With r2SCAN+rVV10, we obtain for monoclinic C10H12I4N2Pb (space group P21/c) a ΔEf of -0.20 eV/atom. Calculations on monoclinic InSbSe (space group C2/m) with r2SCAN+rVV10 yield a bulk elastic modulus of 19 GPa. Calculations on orthorhombic V12Sn3Ge (space group Pmmm) with r2SCAN yield a normalized volume derivative of the magnetic moment, (V/M)(dM/dV) of 6.63 and a bulk modulus of 137 GPa. With r2SCAN+rVV10, we obtain for Au(111) with a Pd7Se2(10-1) overlayer a work of separation W_sep of 2.21 J m-2, a shortest nearest-neighbor distance across the interface of 2.58 angstrom and a contact potential of -0.367 eV. With PET-OMat-S (machine-learned potential), we obtain for a neutral vacancy on the silicon sublattice in monoclinic Nb5SiAs2 (space group C2/c) (32-atom supercell, elemental reference states) a formation energy of 2.79 eV. Calculations on orthorhombic Hf2Fe3Ga4 (space group Fmmm) with r2SCAN yield a bulk resistivity times mean free path along the axis where the product is largest of 28.0 ×10⁻¹⁶ Ω m² and a spin polarisation of the current of 46 %. With r2SCAN, we obtain for orthorhombic Au2SnP2 (space group Cmcm) a volume-normalised absorption cross-section of a small spherical particle in water over 400–700 nm of 19 μm²/μm³ and a volume-normalised absorption cross-section of a small spherical particle in water over 700–1350 nm of 7.2 μm²/μm³. With r2SCAN, we obtain for orthorhombic Y3Sc4Rh4 (space group Immm) a ⟨q_Bader⟩(Y) of 1.58 e, a ⟨q_Bader⟩(Sc) of 1.36 e and a ⟨q_Bader⟩(Rh) of -2.54 e. With r2SCAN, we obtain for trigonal Hf2NiCu3Al2 (space group P3m1) (remark: metallic, and in good metals electrons carry most of the heat) a Pugh ratio (K/G) of 1.79, a longitudinal sound velocity of 5.33 km/s, a shear wave velocity of 3.02 km/s, an average elastic wave velocity vm of 3.35 km/s, a Debye temperature (ΘD) of 407 K and a minimum lattice thermal conductivity κ_min of 1.1 W m⁻¹ K⁻¹. With r2SCAN+rVV10, we obtain for triclinic C13H10Cl2N2O (space group P-1) a ⟨q_Bader⟩(C) of 0.25 e, a ⟨q_Bader⟩(H) of 0.10 e, a ⟨q_Bader⟩(O) of -1.20 e, a ⟨q_Bader⟩(N) of -1.32 e and a ⟨q_Bader⟩(Cl) of -0.23 e. With r2SCAN, we obtain for orthorhombic Hf3PN (space group Cmcm) (remark: metallic, and in good metals electrons carry most of the heat) a Pugh ratio (K/G) of 1.62, a longitudinal sound velocity of 5.31 km/s, a shear wave velocity of 3.09 km/s, an average elastic wave velocity vm of 3.43 km/s, a Debye temperature (ΘD) of 411 K and a minimum lattice thermal conductivity κ_min of 1.0 W m⁻¹ K⁻¹. Calculations on monoclinic Rb2NbO3 (space group C2/m) with r2SCAN yield a volume of 22.4 Å3/atom. Calculations on the (1 1 0) face of zinc-blende AlAs with r2SCAN yield a valence band maximum below the vacuum level of 5.62 eV. Measurements on AlAs (F-43m) find a surface ionisation energy of 6 eV. With HSE06+BSE, we obtain for orthorhombic CFN (space group Imm2) an Eb^exc of the direct-exciton ground state of 4.151 eV, an excitation energy of the lowest-lying bright excitonic state of 4.415 eV and a refractive index at 589 nm including excitonic effects of 1.511. Calculations on a CoSi2 contact to Si(110), with interfacial Li with r2SCAN with HSE06 band edges (remark: this method failed its lab check) yield an n-type SBH of 0.43 eV and a p-type SBH of 0.69 eV. With r2SCAN, we obtain for monoclinic Hf2Ti4C3S3 (space group C2/c) a theoretical Eg (with SOC) of 0.00 eV. Calculations on monoclinic Sc3HfZr (space group C2/m) with r2SCAN yield a L* of 79, an a* coordinate in CIELAB color space of 0.00, a b* (CIELAB color) of 1 and a CIELAB chroma C* of 1. With r2SCAN, we obtain for orthorhombic HfZrTi2Ir2 (space group Pmma) (m/n superlattice, m = 2, n = 2) a ρ of 11.97 g/cm^3, a mean NN distance of 2.721 angstrom, a cell length a of 5.341 angstrom, a cell parameter along the b axis of 5.490 angstrom, a c-axis length of 7.095 angstrom and an average distance from Zr to its 16 nearest neighbors of 3.139 angstrom. Calculations on triclinic AgCu3In4Te8 (space group P1) with r2SCAN+rVV10 yield a theoretical Eg (with SOC) of 0.28 eV. With r2SCANh, we obtain for ThAl4C4 (space group I4/m) a ΔEf of -0.35 eV/atom. Calculations on a substitutional chromium impurity at the scandium site in orthorhombic ScSbTe3 (space group Pnma) with HSE06 yield a (0/1−) CTL above the VBM of 0.92 eV and a (0/1−) CTL below the CBM of 0.24 eV. Calculations on AuGeSe (space group Pca21) with r2SCAN yield a shear modulus μ of 24.4 GPa, a tensile modulus of 66.7 GPa, a Poisson's ratio ν of 0.37, a ρ of 9.14 g/cm^3, a bulk modulus of 84.1 GPa and a universal anisotropy index (5G_V/GR + KV/KR − 6) of 0.16. With r2SCAN, we obtain for tetragonal Y2ScMg3 (space group P4/mmm) a PDOS(EF) of yttrium 4d orbitals per eV per atom of Y of 1.36 and a PDOS(EF) of scandium 3d orbitals per eV per atom of Sc of 1.46. Calculations on Cs3KSb2O5 (space group Cm) with r2SCAN + SOC yield a valence-band spin-splitting energy of 2 meV and a spin splitting of the conduction band of 48 meV. With PET-MAD-S 1.6 (machine-learned potential), we obtain for orthorhombic TaMo2Pt (space group Ama2) a GH of 79.72 GPa, a Hill-averaged Young's modulus of 212.0 GPa, a maximum zone-centre phonon frequency ω_max of the modelled cell of 247.0 cm^-1, an energy of mixing ΔE_mix (reference states: Mo3Pt and Ta3Pt, both in space group Pm-3n) of -63.23 meV per atom, a polycrystalline Poisson's ratio ν (Hill average) of 0.330 and a vL (polycrystal) of 4.614 km/s. Calculations on hexagonal MgIn2Ga6 (space group P6/mmm) with r2SCAN yield a mean atoms-in-molecules (AIM) basin volume for Mg of 7.1 Å^3, a mean atoms-in-molecules (AIM) basin volume for In of 23.0 Å^3 and a mean atoms-in-molecules (AIM) basin volume for Ga of 21.9 Å^3. With optB88-vdW, we obtain for D022 NbAl3 (space group I4/mmm) a volume of 16.1 Å3/atom. With r2SCAN, we obtain for monoclinic Ag6Ga5Al (space group C2/m) a 4d orbital population per Ag atom (occupied states) of 9.8, an occupied Ag 4d band center relative to the Fermi level of -5.40 eV, a 4s orbital population per Ga atom (occupied states) of 1.3, an occupied Ga 4s band center relative to the Fermi level of -6.04 eV, a 4p orbital population per Ga atom (occupied states) of 2.2 and an occupied Ga 4p band center relative to the Fermi level of -3.92 eV. With r2SCAN, we obtain for trigonal NaCaGdF6 (space group P3) a volume of 12.4 Å3/atom. With r2SCAN+rVV10, we obtain for monoclinic CoPtTe4 (space group P2/m) an interband ε2 at 3 eV of 13 and an interband ε2 at 5 eV of 6.6. Calculations on tetragonal Hf2TaAu (space group P4/mmm) with r2SCAN yield a real permittivity ε′ at 633 nm of -3.5 and an imaginary part of the relative permittivity at 633 nm of 18. Calculations on trigonal LaPtCrO6 (space group P-31c) with r2SCAN yield an EFG Vzz (La) of -4.59 ×10²¹ V/m², an EFG asymmetry parameter η at the La site of 0.00, a La quadrupolar coupling constant CQ (absolute value) of 22.9 MHz, a highest pure quadrupole resonance frequency of lanthanum of 4.90 MHz, an EFG Vzz (Cr) of -5.84 ×10²¹ V/m² and an EFG asymmetry parameter η at the Cr site of 0.00.